DFT results

| formula | symmetry | case | theory | result |
|---|---|---|---|---|
| Zn2SbAs | Pca21 | - | r2SCAN+rVV10 | E_f -0.1 eV per atom |
| TiV5 | C2/m, monoclinic | (110) surface plane | DFT-PBEsol | WF 3.9 eV |
| Gd4Ni2Zn3 | P2/m, monoclinic | - | DFT (r2SCAN) | g(E_F) 0.58 per eV per atom |
| TiNi12Ge3 | P4/mmm, tetragonal | - | DFT (r2SCAN) | Im ε_inter at ħω = 0.5 eV 41; Im ε_inter at ħω = 0.75 eV 63; Im ε_inter at ħω = 1 eV 56; Im ε_inter at ħω = 1.25 eV 63; Im ε_inter at ħω = 1.5 eV 60; Im ε_inter at ħω = 2 eV 28 |